Computed values

Q: What does DFT (r2SCAN) give for trigonal Ba₃In₄Sr₂ [P3̄m1]?
A: The electric field gradient Vzz at Sr is 0.77 ×10²¹ V/m², the η of the EFG at Sr is 0.00, the Sr NQCC (absolute value) is 5.68 MHz and the highest zero-field quadrupole resonance frequency of the Sr nuclei is 0.947 MHz.

Q: What does DFT (r2SCAN) give for tetragonal CdLa₂Si₂ [P4/mbm]?
A: The electric field gradient Vzz at Si is -3.85 ×10²¹ V/m² and the η of the EFG at Si is 0.10.

Task: estimate the r2SCAN+rVV10 result for ilmenite-type TiSnO3 [R-3].
Answer: electric field gradient Vzz at Ti 1.20 ×10²¹ V/m², η of the EFG at Ti 0.00, Ti NQCC (absolute value) 7.16 MHz, highest zero-field quadrupole resonance frequency of the Ti nuclei 1.53 MHz, electric field gradient Vzz at Sn -20.7 ×10²¹ V/m² and η of the EFG at Sn 0.00

Task: estimate the r2SCAN+rVV10 result for monoclinic Se₂Te₂Y₃ [C2/m].
Answer: electric field gradient Vzz at Te -3.86 ×10²¹ V/m², η of the EFG at Te 0.54, electric field gradient Vzz at Se -3.07 ×10²¹ V/m² and η of the EFG at Se 0.57

Task: estimate the r2SCAN+rVV10 result for monoclinic Ce₂PbRb₂S₆ [C2/m].
Answer: electric field gradient Vzz at Ce 6.04 ×10²¹ V/m² and η of the EFG at Ce 0.14

Task: estimate the r2SCAN+rVV10 result for triclinic C₂₄H₁₆Cl₄I₂N₄O₄Ru₂ [P1̄].
Answer: electric field gradient Vzz at Ru 12.4 ×10²¹ V/m², η of the EFG at Ru 0.21, Ru NQCC (absolute value) 138 MHz, highest zero-field quadrupole resonance frequency of the Ru nuclei 41.1 MHz, electric field gradient Vzz at I 124 ×10²¹ V/m² and η of the EFG at I 0.02

Q: What does r2SCAN+rVV10 give for Na3TaSe2S2 [Fmm2]?
A: The electric field gradient Vzz at Ta is -4.52 ×10²¹ V/m², the η of the EFG at Ta is 0.96, the Ta NQCC (absolute value) is 346 MHz, the highest zero-field quadrupole resonance frequency of the Ta nuclei is 66.8 MHz, the electric field gradient Vzz at Se is -3.47 ×10²¹ V/m² and the η of the EFG at Se is 0.42.

Q: What does DFT (r2SCAN) give for orthorhombic B₆LiSi [Cmce]?
A: The electric field gradient Vzz at Li is 0.062 ×10²¹ V/m², the η of the EFG at Li is 0.88, the Li NQCC (absolute value) is 0.060 MHz, the highest zero-field quadrupole resonance frequency of the Li nuclei is 0.034 MHz, the electric field gradient Vzz at Si is -0.62 ×10²¹ V/m² and the η of the EFG at Si is 0.46.

Q: What does DFT (r2SCAN) give for tetragonal In₃MoPd₁₂ [P4/mmm]?
A: The electric field gradient Vzz at Mo is 0.41 ×10²¹ V/m², the η of the EFG at Mo is 0.00, the Mo NQCC (absolute value) is 0.220 MHz and the highest zero-field quadrupole resonance frequency of the Mo nuclei is 0.066 MHz.

Task: estimate the r2SCAN+U+rVV10 result for Tl2Cu2MnBr6 [C2/m].
Answer: electric field gradient Vzz at Tl -3.83 ×10²¹ V/m², η of the EFG at Tl 0.37, electric field gradient Vzz at Cu 11.1 ×10²¹ V/m², η of the EFG at Cu 0.03, Cu NQCC (absolute value) 58.9 MHz and highest zero-field quadrupole resonance frequency of the Cu nuclei 29.5 MHz

Task: estimate the r2SCAN+U result for triclinic BaCo₂F₈Ni [P1̄].
Answer: electric field gradient Vzz at Ba 18.3 ×10²¹ V/m², η of the EFG at Ba 0.76, Ba NQCC (absolute value) 105 MHz, highest zero-field quadrupole resonance frequency of the Ba nuclei 57.2 MHz, electric field gradient Vzz at Ni -2.14 ×10²¹ V/m² and η of the EFG at Ni 0.40

Task: estimate the DFT (r2SCAN) result for orthorhombic AuLa₄N₂ [Cmcm].
Answer: electric field gradient Vzz at N 1.08 ×10²¹ V/m², η of the EFG at N 0.09, N NQCC (absolute value) 0.533 MHz and highest zero-field quadrupole resonance frequency of the N nuclei 0.412 MHz